Calculated properties

1. K2Tl2Se2S (C2/m): r²SCAN shifted to the HSE06 gap + spin-orbit coupling ideal PCE at 0.5 μm absorber thickness (direct transitions only) 10.8 %